First-principles data

compound & space group & system & method & remark & result & lab value \\
\hline
NbVO$_4$ & P2/c, monoclinic & - & r²SCAN+U & - & mean on site force constant (Nb) 453 N/m; mean on site force constant (V) 272 N/m; mean on site force constant (O) 215 N/m & - \\
Ba$_2$PtZn$_2$ & C2/m, monoclinic & - & r²SCAN & - & absorption of a small sphere in water (400 to 700 nm) 30 μm²/μm³; absorption of a small sphere in water (700 to 1350 nm) 7.5 μm²/μm³ & - \\
Mg$_3$Au$_4$Al & P4/mmm, tetragonal & - & r²SCAN & - & states at the Fermi level per eV per atom of its element (Au 5d) 0.056; states at the Fermi level per eV per atom of its element (Al 3p) 0.40 & - \\
SnMo3S7Te & P3m1 & +4.5% shear strain between [1-100] and [0001] & PET-OMat-S+D3(BJ) (machine-learned potential) & - & energy relative to the unstrained cell 1.523 meV/atom; shear stress 0.549 GPa & - \\
SbSCl & C2/m, monoclinic & - & rVV10 & without LO-TO splitting & highest zone-center phonon frequency 295 cm-1 & - \\
Th$_3$GeO$_4$ & R-3m, rhombohedral & - & r²SCAN & - & formation energy -3.28 eV/atom & - \\
Ag$_3$CuAl$_4$ & P4/mmm, tetragonal & in the Ru$_3$CuAl$_4$ lattice & GGA-PBEsol & - & density of states within about 0.2 eV of the Fermi level 0.302 states/eV per atom & - \\
C$_4$H$_3$Br$_3$N$_2$ & P-1, triclinic & - & r²SCAN+rVV10 & - & electrons per atom (filled shells, Br 4p) 4.9; band centre from the valence band top (filled shells, Br 4p) -3.24 eV & - \\
Ca$_5$Ge$_2$As$_6$ & Pbam, orthorhombic & - & HSE & - & theoretical band gap 0.00 eV & - \\
chalcopyrite LiInTe$_2$ & - & (110) plane strained biaxially by +2.4%, remaining dimensions unchanged & r²SCAN & - & theoretical band gap 1.79 eV & unstrained LiInTe2 (chalcopyrite, I-42d): band gap 1.46 eV \\
Sc$_3$MoN$_4$ & P2/c, monoclinic & - & r²SCAN & - & electrons per atom (filled shells, Sc 3d) 1.5; band centre from the valence band top (filled shells, Sc 3d) -3.83 eV; electrons per atom (filled shells, Mo 4d) 4.4; band centre from the valence band top (filled shells, Mo 4d) -3.35 eV; electrons per atom (filled shells, N 2p) 4.2; band centre from the valence band top (filled shells, N 2p) -4.06 eV & - \\
K$_2$PbPuCl$_8$ & Pmmm, orthorhombic & - & r²SCAN+rVV10 & - & volume 28.0 Å³/atom & - \\
CrP$_2$F & Cmcm, orthorhombic & - & r²SCAN & - & formation energy -0.91 eV/atom & - \\
Y6Sb2AsTe3 & C2/m & - & r²SCAN+rVV10 & - & reflectance (450 nm) 32 %; reflectance (550 nm) 28 %; reflectance (633 nm) 24 %; reflectance (650 nm) 23 % & - \\
Fm-3m Ag(100) on Pa-3 MgSe2(100) & - & - & r²SCAN+rVV10 with HSE06 band edges & this method failed a lab check: a barrier's change between two metals on one substrate & electron barrier 1.70 eV; hole barrier 0.970 eV & - \\
TiVGe & I4/mmm, tetragonal & - & HSE & - & volume 14.8 Å³/atom & - \\